Calculated properties

## ZrTaC₂ (space group R3̄m)
r2SCAN results
logarithmic moment ω_log of the Eliashberg spectral function at the r2SCAN level: 30.1 meV
λL (clean limit, r2SCAN): 40 nm
coherence length ξ of the defect-free superconductor calculated with the r2SCAN functional: 166 nm
relative width of the superconducting gap distribution on the Fermi surface (r2SCAN functional): 30 %
electron–phonon coupling constant times mean square phonon energy in r2SCAN: 1238 meV²

## LaGa₂ (space group P6/mmm)
r2SCAN results
logarithmic moment ω_log of the Eliashberg spectral function at the r2SCAN level: 8.8 meV
λL (clean limit, r2SCAN): 67 nm
coherence length ξ of the defect-free superconductor calculated with the r2SCAN functional: 169 nm
relative width of the superconducting gap distribution on the Fermi surface (r2SCAN functional): 45 %
electron–phonon coupling constant times mean square phonon energy in r2SCAN: 87 meV²

## RhCuBe2 (space group Fm-3m)
r2SCAN results
logarithmic moment ω_log of the Eliashberg spectral function at the r2SCAN level: 24.0 meV
electron–phonon coupling constant times mean square phonon energy in r2SCAN: 400 meV²

## Tc₂BeSi₂ (space group I4/mmm)
r2SCAN results
logarithmic moment ω_log of the Eliashberg spectral function at the r2SCAN level: 14.4 meV
London magnetic penetration depth of the defect-free crystal: 62 nm
coherence length ξ of the defect-free superconductor calculated with the r2SCAN functional: 9 nm
relative width of the superconducting gap distribution on the Fermi surface (r2SCAN functional): 84 %
electron–phonon coupling constant times mean square phonon energy in r2SCAN: 618 meV²